Calculated properties

crystal	space group	system	functional	remark	result
orthorhombic SrHfO<sub>3</sub>	Pnma	Nb-on-Hf substitution (Nb<sub>Hf</sub>)	DD-RSH-CAM	-	ZPL for capture of a valence-band hole (initial charge state 0) 4.83 eV; Franck-Condon shift d<sub>FC</sub> for capture of a hole by a center of charge 0 1.12 eV; average vibrational quantum for hole capture by a center of charge 0 86 meV; lower-bound Huang-Rhys factor for capture of a hole by the defect with charge 0 13.1; classical barrier ΔE<sub>b</sub> for non-radiative hole capture in the 0 charge state 3.06 eV; free-to-bound emission peak (radiative hole capture, initial q = 0) 3.71 eV
AgBO2	Cc	interstitial O	r2SCAN with HSE06 band edges	further charges may be stable	E<sub>ZPL</sub> (electron capture, initial charge -1) 1.04 eV; E<sub>rel</sub> (e⁻ capture at q = -1) 0.91 eV; average vibrational quantum for electron capture by a centre of charge -1 71 meV; classical nonradiative multiphonon (NMP) barrier for electron capture in charge state -1 0.00 eV
chalcopyrite AgGaTe<sub>2</sub>	-	F-on-Te substitution (F<sub>Te</sub>)	r2SCAN+rVV10 with HSE06 band edges	-	ZPL for capture of a valence-band hole (initial charge state 0) 0.84 eV; Franck-Condon shift d<sub>FC</sub> for capture of a hole by a center of charge 0 0.56 eV; average vibrational quantum for hole capture by a center of charge 0 14 meV; lower-bound Huang-Rhys factor for capture of a hole by the defect with charge 0 39.3; classical barrier ΔE<sub>b</sub> for non-radiative hole capture in the 0 charge state 0.04 eV
orthorhombic Sr<sub>2</sub>Bi<sub>2</sub>O<sub>7</sub>	Imma	Sn-on-Bi substitution (Sn<sub>Bi</sub>), Wyck. 4d, x/a = 0.25, y/b = 0.25, z/c = 0.75	r2SCAN with HSE06 band edges	-	E<sub>ZPL</sub> (electron capture, initial charge 0) 1.00 eV; E<sub>rel</sub> (e⁻ capture at q = 0) 0.68 eV; average vibrational quantum for electron capture by a centre of charge 0 42 meV; lower limit on the Huang–Rhys factor for electron capture by a center of charge 0 16.0; classical nonradiative multiphonon (NMP) barrier for electron capture in charge state 0 0.04 eV
tetragonal MgHgCd<sub>2</sub>S<sub>4</sub>	I-42m	Cd on the Mg site (Cd<sub>Mg</sub>)	r2SCAN+rVV10 with HSE06 band edges	-	E<sub>ZPL</sub> (electron capture, initial charge +2) 1.78 eV; classical nonradiative multiphonon (NMP) barrier for electron capture in charge state +2 0.03 eV
BiRuSe	P21/c	Se vacancy	r2SCAN with HSE06 band edges	-	ZPL for capture of a valence-band hole (initial charge state -2) 0.66 eV; Franck-Condon shift d<sub>FC</sub> for capture of a hole by a center of charge -2 0.11 eV; average vibrational quantum for hole capture by a center of charge -2 19 meV; lower-bound Huang-Rhys factor for capture of a hole by the defect with charge -2 5.6; classical barrier ΔE<sub>b</sub> for non-radiative hole capture in the -2 charge state 0.72 eV; free-to-bound emission peak (radiative hole capture, initial q = -2) 0.55 eV
monoclinic PdSeO<sub>4</sub>	C2/c	Cl-on-O substitution (Cl<sub>O</sub>), 8f site, fractional coordinates 0.02, 0.23, 0.08	r2SCAN with HSE06 band edges	-	E<sub>ZPL</sub> (electron capture, initial charge 0) 1.71 eV; E<sub>rel</sub> (e⁻ capture at q = 0) 0.38 eV; average vibrational quantum for electron capture by a centre of charge 0 45 meV; vertical emission energy for radiative electron capture by the 0 state 1.32 eV; free-to-bound emission linewidth at 300 K (electron capture in charge state 0) 0.37 eV
tetragonal GeS<sub>2</sub>	I-42d	Cl-on-S substitution (Cl<sub>S</sub>)	r2SCAN with HSE06 band edges	-	ZPL for capture of a valence-band hole (initial charge state 0) 2.10 eV; Franck-Condon shift d<sub>FC</sub> for capture of a hole by a center of charge 0 1.01 eV; average vibrational quantum for hole capture by a center of charge 0 22 meV; lower-bound Huang-Rhys factor for capture of a hole by the defect with charge 0 45.7; classical barrier ΔE<sub>b</sub> for non-radiative hole capture in the 0 charge state 0.30 eV; free-to-bound emission peak (radiative hole capture, initial q = 0) 1.09 eV
hexagonal LiNbO<sub>2</sub>	P6<sub>3</sub>/mmc	Cl-on-O substitution (Cl<sub>O</sub>)	r2SCAN with HSE06 band edges	-	ZPL for capture of a valence-band hole (initial charge state 0) 1.52 eV; Franck-Condon shift d<sub>FC</sub> for capture of a hole by a center of charge 0 0.26 eV; average vibrational quantum for hole capture by a center of charge 0 72 meV; lower-bound Huang-Rhys factor for capture of a hole by the defect with charge 0 3.6; classical barrier ΔE<sub>b</sub> for non-radiative hole capture in the 0 charge state 1.54 eV; free-to-bound emission peak (radiative hole capture, initial q = 0) 1.26 eV
tetragonal PbTiO3	P4mm	interstitial Ti	DD-RSH-CAM	-	E<sub>ZPL</sub> (electron capture, initial charge +4) 2.16 eV; free-to-bound emission linewidth at 300 K (electron capture in charge state +4) 0.66 eV
trigonal BaGe<sub>4</sub>O<sub>9</sub>	P321	Sb-on-Ge substitution (Sb<sub>Ge</sub>), on the 6g position, fractional coordinates 0.15, 0.66, 0.59	r2SCAN with HSE06 band edges	The perfect crystal gains by a distortion that a defect or a carrier set off in another calculation, so it is probably unstable at 0 K, and these numbers are for the undistorted form	ZPL for capture of a valence-band hole (initial charge state -1) 3.30 eV; Franck-Condon shift d<sub>FC</sub> for capture of a hole by a center of charge -1 1.50 eV; average vibrational quantum for hole capture by a center of charge -1 47 meV; classical barrier ΔE<sub>b</sub> for non-radiative hole capture in the -1 charge state 0.54 eV; free-to-bound emission peak (radiative hole capture, initial q = -1) 1.79 eV; emission FWHM at 300 K for hole capture in charge state -1 0.74 eV
orthorhombic Bi<sub>2</sub>Se<sub>2</sub>S	Pnma	interstitial Se (Se<sub>i</sub>)	r2SCAN+rVV10 with HSE06 band edges	-	ZPL for capture of a valence-band hole (initial charge state +1) 0.84 eV; Franck-Condon shift d<sub>FC</sub> for capture of a hole by a center of charge +1 0.56 eV; average vibrational quantum for hole capture by a center of charge +1 9 meV; lower-bound Huang-Rhys factor for capture of a hole by the defect with charge +1 60.9; classical barrier ΔE<sub>b</sub> for non-radiative hole capture in the +1 charge state 0.04 eV
monoclinic YSnF<sub>7</sub>	P2<sub>1</sub>/c	interstitial F (F<sub>i</sub>)	r2SCAN with HSE06 band edges	-	E<sub>ZPL</sub> (electron capture, initial charge 0) 5.49 eV; average vibrational quantum for electron capture by a centre of charge 0 42 meV; vertical emission energy for radiative electron capture by the 0 state 3.36 eV
orthorhombic GeSe<sub>2</sub>	Fdd2	vacant Ge site (Va<sub>Ge</sub>), Wyckoff position 8a (0, 0, 0)	r2SCAN+rVV10 with HSE06 band edges	further charges may be stable; From another starting structure this defect rearranged the whole cell, so a lower form exists, its energies are upper limits, and its levels may be wrong	ZPL for capture of a valence-band hole (initial charge state -2) 1.83 eV; Franck-Condon shift d<sub>FC</sub> for capture of a hole by a center of charge -2 0.29 eV; free-to-bound emission peak (radiative hole capture, initial q = -2) 1.55 eV; emission FWHM at 300 K for hole capture in charge state -2 0.29 eV
Ba2TiO4	P21/c	N on O's site, site 4e at 0.28 0.01 0.57	r2SCAN with HSE06 band edges	further charges may be stable	E<sub>ZPL</sub> (electron capture, initial charge 0) 3.20 eV; E<sub>rel</sub> (e⁻ capture at q = 0) 1.02 eV; average vibrational quantum for electron capture by a centre of charge 0 59 meV; lower limit on the Huang–Rhys factor for electron capture by a center of charge 0 17.4; classical nonradiative multiphonon (NMP) barrier for electron capture in charge state 0 1.16 eV; vertical emission energy for radiative electron capture by the 0 state 2.18 eV
Zn2GaO2N	Cmc21	Mg on Ga's site	r2SCAN with HSE06 band edges	-	E<sub>ZPL</sub> (electron capture, initial charge 0) 1.46 eV; E<sub>rel</sub> (e⁻ capture at q = 0) 0.36 eV; average vibrational quantum for electron capture by a centre of charge 0 59 meV; lower limit on the Huang–Rhys factor for electron capture by a center of charge 0 6.1; classical nonradiative multiphonon (NMP) barrier for electron capture in charge state 0 0.85 eV; vertical emission energy for radiative electron capture by the 0 state 1.10 eV
monoclinic LaV<sub>3</sub>O<sub>9</sub>	P2<sub>1</sub>/m	F-on-O substitution (F<sub>O</sub>), Wyck. 4f, x/a = 0.28, y/b = 0.11, z/c = 0.78	r2SCAN with HSE06 band edges	-	ZPL for capture of a valence-band hole (initial charge state 0) 2.44 eV; Franck-Condon shift d<sub>FC</sub> for capture of a hole by a center of charge 0 0.86 eV; average vibrational quantum for hole capture by a center of charge 0 79 meV; lower-bound Huang-Rhys factor for capture of a hole by the defect with charge 0 10.9; classical barrier ΔE<sub>b</sub> for non-radiative hole capture in the 0 charge state 0.72 eV; free-to-bound emission peak (radiative hole capture, initial q = 0) 1.58 eV
ZnO	P63mc	Zn vacancy, site 2b at 1/3 2/3 0.83	r2SCAN with HSE06 band edges	further charges may be stable	ZPL for capture of a valence-band hole (initial charge state -2) 1.70 eV; Franck-Condon shift d<sub>FC</sub> for capture of a hole by a center of charge -2 0.28 eV; average vibrational quantum for hole capture by a center of charge -2 48 meV; lower-bound Huang-Rhys factor for capture of a hole by the defect with charge -2 5.8; classical barrier ΔE<sub>b</sub> for non-radiative hole capture in the -2 charge state 1.81 eV; free-to-bound emission peak (radiative hole capture, initial q = -2) 1.42 eV
8H-SiC	-	interstitial C (C<sub>i</sub>)	r2SCAN with HSE06 band edges	-	E<sub>ZPL</sub> (electron capture, initial charge +2) 1.59 eV; E<sub>rel</sub> (e⁻ capture at q = +2) 0.54 eV; vertical emission energy for radiative electron capture by the +2 state 1.05 eV; free-to-bound emission linewidth at 300 K (electron capture in charge state +2) 0.54 eV
NdGa3(BO3)4	R32	B vacancy, site 9e at 0.44 0 0.5	r2SCAN with HSE06 band edges	-	E<sub>ZPL</sub> (electron capture, initial charge -1) 3.36 eV; E<sub>rel</sub> (e⁻ capture at q = -1) 3.51 eV; average vibrational quantum for electron capture by a centre of charge -1 53 meV; classical nonradiative multiphonon (NMP) barrier for electron capture in charge state -1 0.00 eV
trigonal BaNbSbO<sub>6</sub>	P-31c	Cr-on-Nb substitution (Cr<sub>Nb</sub>)	r2SCAN with HSE06 band edges	-	ZPL for capture of a valence-band hole (initial charge state -1) 2.48 eV; Franck-Condon shift d<sub>FC</sub> for capture of a hole by a center of charge -1 0.88 eV; average vibrational quantum for hole capture by a center of charge -1 65 meV; lower-bound Huang-Rhys factor for capture of a hole by the defect with charge -1 13.6; classical barrier ΔE<sub>b</sub> for non-radiative hole capture in the -1 charge state 0.73 eV; free-to-bound emission peak (radiative hole capture, initial q = -1) 1.60 eV
sillimanite (Al2SiO5)	Pnma	Sm on Al's site, site 4c at 0.15 0.25 0.36	r2SCAN with HSE06 band edges	-	E<sub>ZPL</sub> (electron capture, initial charge +1) 5.59 eV; E<sub>rel</sub> (e⁻ capture at q = +1) 1.84 eV; average vibrational quantum for electron capture by a centre of charge +1 65 meV; classical nonradiative multiphonon (NMP) barrier for electron capture in charge state +1 1.91 eV; vertical emission energy for radiative electron capture by the +1 state 3.75 eV; free-to-bound emission linewidth at 300 K (electron capture in charge state +1) 0.88 eV
chalcopyrite AgGaSe<sub>2</sub>	I-42d	Ga on the Ag site (Ga<sub>Ag</sub>)	r2SCAN+rVV10 with HSE06 band edges	further charges may be stable	ZPL for capture of a valence-band hole (initial charge state +1) 0.96 eV; Franck-Condon shift d<sub>FC</sub> for capture of a hole by a center of charge +1 0.39 eV; average vibrational quantum for hole capture by a center of charge +1 19 meV; lower-bound Huang-Rhys factor for capture of a hole by the defect with charge +1 20.5; classical barrier ΔE<sub>b</sub> for non-radiative hole capture in the +1 charge state 0.21 eV; free-to-bound emission peak (radiative hole capture, initial q = +1) 0.57 eV
orthorhombic Na<sub>3</sub>AgO<sub>2</sub>	Ibam	C-on-O substitution (C<sub>O</sub>)	r2SCAN with HSE06 band edges	-	E<sub>ZPL</sub> (electron capture, initial charge +1) 1.25 eV; E<sub>rel</sub> (e⁻ capture at q = +1) 0.60 eV; average vibrational quantum for electron capture by a centre of charge +1 101 meV; lower limit on the Huang–Rhys factor for electron capture by a center of charge +1 5.9; classical nonradiative multiphonon (NMP) barrier for electron capture in charge state +1 0.18 eV; vertical emission energy for radiative electron capture by the +1 state 0.66 eV